First-principles data

## RbBiSe2 (space group R-3m)
r²SCAN+rVV10 results
cell volume (hexagonal axes): 379.6 Å³
number of formula units Z: 3

## In4SnSe7 (space group Pmn21)
r²SCAN+rVV10 results
unit-cell volume: 734.2 Å³
number of atoms in the cell: 24
volume per atom: 30.59 Å³

## TaWB4 (space group P-6m2)
DFT-r2SCAN results
unit cell volume: 59.76 Å³
number of atoms in the cell: 6
volume per atom: 9.960 Å³

## SnGe3O8 (space group C2/m)
DFT-r2SCAN results
unit cell volume: 240.1 Å³
number of formula units Z: 2
volume per atom: 10.01 Å³